1. Ba3GaSnH5 (R3m): HSE06 computed min. direct gap 1.47 eV
2. BaMg2Sb2 (P-3m1), at 4.5 GPa: PBEsol frequency of the lowest Γ-point optical mode (negative values denote imaginary frequencies) 77.51 cm⁻¹, isotropic average of the lattice thermal conductivity tensor at 300 K 9.385 W/mK, phonon thermal conductivity perpendicular to the c-axis at 300 K 9.373 W/mK, κ_L along the c axis at 300 K 9.409 W/mK, isotopically pure lattice thermal conductivity κ_pure at 300 K, averaged over x, y and z 9.577 W/mK
3. YCuZnP2 (P3m1): HSE06 computed band gap 0.49 eV
4. HfTaCN (P4/mmm), on the lattice of TiTaCN: PBEsol frequency of the lowest Γ-point optical mode (negative values denote imaginary frequencies) 171.1 cm⁻¹
5. Ca26CrS27 (I4/mmm): r2SCAN enthalpy of formation -2.39 eV/atom
6. Y2TiSnO7 (Imma), neutral O vacancy, O-rich: r2SCAN E_f 4.23 eV
7. CsRu4P2 (Cmmm): PBE V/N 20.0 Å^3/atom
8. Os2TiGe (Fm-3m): r2SCAN computed band gap 0.00 eV